Calculated properties

tetragonal Rb2NiAuBr6 (No. 139) was studied in r2SCAN+U+rVV10, where its E_hull equals 74 meV atom⁻¹, its theoretical density equals 5.10 g cm⁻³ and its formation energy with SOC equals -1.009 eV/atom. Within r2SCAN+rVV10 shifted to the HSE06 gap, triclinic C17H16O5 (No. 2) is found to have a calculated absorption onset energy minus bandgap of 0.24 eV, a threshold energy for direct absorption of 10 per micrometer of 2.88 eV, a linear absorption coefficient (direct transitions, 589 nm) of 0.00 per μm and a theoretical maximum power conversion efficiency of a 0.5 μm thick solar cell from direct absorption of 7.1 %. CsICl3 (I4/mmm) was studied in r2SCAN+rVV10, where its energy separation between the two highest valence bands equals 0.25 eV. monoclinic FeGa2Se2S2 (No. 5) was studied in r²SCAN, where its principal component of the electric field gradient at the iron site equals 13.1 ×10²¹ V/m², its quadrupole asymmetry parameter for iron equals 0.78, its principal component of the electric field gradient at the selenium site equals -20.7 ×10²¹ V/m², its quadrupole asymmetry parameter for selenium equals 0.63, its principal component of the electric field gradient at the sulfur site equals -9.69 ×10²¹ V/m² and its quadrupole asymmetry parameter for sulfur equals 0.65. Within r²SCAN, trigonal Ni7PtSn8 (No. 164) (ε_[1-100] = -1.5%, uniaxial) is found to have a lattice parameter a of 7.870 angstrom, a cell parameter along the c axis of 5.124 angstrom, a theoretical density of 9.294 g cm⁻³, a mean nearest-neighbour distance of 2.569 angstrom, a d_min(Ni–first shell) of 2.562 angstrom and a longest Ni–X distance (X = first-shell neighbor) of 2.663 angstrom. rhombohedral Cs2CaCu3F12 (No. 166) was studied in r²SCAN, where its net magnetic moment μ equals 0.1 Bohr magnetons per atom. Within r2SCAN+U, orthorhombic NaNpO2(CO3) (No. 31) is found to have a calculated band gap of 2.6 eV. tetragonal LiZn14Pd4AlO20 (No. 111) was studied in r²SCAN, where its E_f equals -1.5 eV/atom. CrFe2Ni5 (I4/mmm) was studied in MEAM (force field), where its volume equals 11 Å³/atom. Within r²SCAN, a Zn_Ga center (next to 1 As and 3 Sb) in monoclinic In5Ga2As3Sb4 (No. 8) (1 out of 6) is found to have a lattice parameter a of 7.620 angstrom, a unit cell dimension b of 4.406 angstrom, a cell parameter along the c axis of 25.51 angstrom, a ⟨d⟩ from the doped site to its 4 NNs of 2.603 angstrom and a volume change per atom of -0.429 %. Within r²SCAN, rhombohedral ordered In0.25Sc0.75N (No. 160) (biaxial ε∥ = +3.6%, (0001) plane) is found to have an orientationally averaged effective hole mass (harmonic average) of 0.696 m₀ and an average in-plane stress (σxx + σyy)/2 (tensile > 0) of 8.837 GPa. tetragonal Ca2NiAl4Sn2 (No. 139) was studied in r²SCAN, where its size of the Ni NMR quadrupolar coupling CQ equals 5.87 MHz, its highest-frequency Ni NQR line equals 2.94 MHz, its principal component of the electric field gradient at the aluminum site equals 3.10 ×10²¹ V/m², its quadrupole asymmetry parameter for aluminum equals 0.47, its size of the Al NMR quadrupolar coupling CQ equals 11.0 MHz and its highest-frequency Al NQR line equals 3.17 MHz. Within r2SCAN+U, orthorhombic Ag3UCl8 (No. 21) is found to have a volume of 29 Å³/atom. Within r2SCAN with HSE06 band edges, vanadium incorporated on the tantalum sublattice in trigonal Ba5Ta4O15 (No. 164) (on the 2c site with fractional coordinates (0, 0, 0.31)) is found to have an emission FWHM at 300 K for electron capture in charge state +3 of 0.76 eV. Within r2SCAN+rVV10, the (0001) face of rhombohedral CrTa2Se2S4 (No. 160) (S-terminated, with Ta, S and S beneath) is found to have a work function Φ of 6.0 eV. a crystalline IrW/a-ZrO2 stack, interfacial oxygen 2 nm⁻² was studied in r2SCAN with HSE06 band edges (remark: a learned potential made the glass; doubtful), where its Schottky barrier Φp equals 3.373 eV.